Calculated properties

DFT (r2SCAN) gives SrPdBi$_{2}$O$_{6}$ in R3 (remark: doubtful: two programs disagree under PBEsol) a hole effective mass (harmonic mean over directions) of 4.704 m_e.
DFT (r2SCAN) predicts that FrRbCuAgTe$_{2}$ in C2/m has a hole effective mass (harmonic mean over directions) of 0.194 m_e, a Γ-point frequency of the computational cell's topmost phonon branch of 156.7 cm⁻¹ and a ΔH$_{mix}$ relative to FrRbAg$_{2}$Te$_{2}$ (P-3m1) and FrRbCu$_{2}$Te$_{2}$ (P-3m1) of 6.621 meV atom⁻¹.
DFT (r2SCAN) predicts that Lu3CuO6 in P-1 (+3% uniaxial strain along [010]) (remark: doubtful) has a hole effective mass (harmonic mean over directions) of 1.397 m_e.
DFT-PBEsol gives ScSb$_{2}$Se$_{4}$Br in C2/m a hole effective mass (harmonic mean over directions) of 0.486 m_e, a G$_{H}$ of 15.23 GPa, an E$_{VRH}$ of 37.85 GPa, a Γ-point frequency of the computational cell's topmost phonon branch of 252.5 cm⁻¹, a ν$_{H}$ of 0.243 and a polycrystalline longitudinal sound velocity of 2.843 km s⁻¹.
DFT-PBEsol predicts that NaLi$_{4}$NBr$_{2}$ in R-3m has a hole effective mass (harmonic mean over directions) of 1.032 m_e, a G$_{H}$ of 20.87 GPa, an E$_{VRH}$ of 51.94 GPa, an elastic tensor component C$_{11}$ of 61.88 GPa and an elastic tensor component C$_{12}$ of 24.36 GPa.
WC gives KVSe$_{2}$ in P6$_{3}$/mmc a hole effective mass (harmonic mean over directions) of 0.987 m_e.
DFT (r2SCAN) predicts that K$_{2}$Mg$_{2}$PBi in P4mm (remark: doubtful) has a hole effective mass (harmonic mean over directions) of 0.535 m_e.
DFT (r2SCAN) gives Zn4S2SeTe in P3m1 (+2% uniaxial strain along [0001]) a hole effective mass (harmonic mean over directions) of 0.318 m_e, a strain energy of 3.114 meV atom⁻¹ and a uniaxial stress (+ tensile, − compressive) of 2.277 GPa.